Computed values

At the PBEsol+DMFT level, HfV2N (Cmmm) (on the lattice of HfTi2N) shows a Sommerfeld parameter γ of 24.744 mJ/(mol K²).